Calculated properties

formula & space group & method & result \\
\hline
NbAlC & P4/nmm & DFT-PBEsol & average DOS within approximately ±0.2 eV of the Fermi level 0.438 states/eV per atom; Drude ħω_p (rms average over x, y and z) 5.822 eV; unscreened plasma energy in the basal plane 6.384 eV; c-axis unscreened plasma energy 4.494 eV; (ρλ)_avg over directions 10.04 10⁻¹⁶ Ω m²; in-plane ρλ product 8.516 10⁻¹⁶ Ω m² \\
ZrNbGaC & P-6m2 & DFT-PBEsol & average DOS within approximately ±0.2 eV of the Fermi level 0.340 states/eV per atom; GH 98.37 GPa; E_VRH 246.5 GPa; second-order elastic constant C11 289.6 GPa; second-order elastic constant C12 105.2 GPa; second-order elastic constant C13 111.7 GPa \\